a-Si$_{43}$N$_{31}$H$_{26}$ (2.495 g/cc) was studied in r²SCAN+rVV10 (remark: a learned potential made the glass), where its calculated pressure equals 3.0 GPa. a-C$_{69}$N$_{13}$Si$_{11}$O$_7$ (3.003 g/cc) was studied in r²SCAN+rVV10 (remark: a learned potential made the glass; the glass is under strong stress; the alloy has partly unmixed), where its calculated pressure equals 10.6 GPa. Within r²SCAN+rVV10, a-Si$_{15}$B$_{16}$C$_{69}$ (2.917 g/cc) (remark: a learned potential made the glass) is found to have a calculated pressure of 5.9 GPa. amorphous N38H30B17Si15 at 1.950 g/cm³ was studied in r²SCAN+rVV10 (remark: a learned potential made the glass), where its calculated pressure equals -0.3 GPa. a-Si$_{60}$H$_{40}$ (2.170 g/cc) was studied in r²SCAN+rVV10 (remark: a learned potential made the glass), where its calculated pressure equals 7.0 GPa.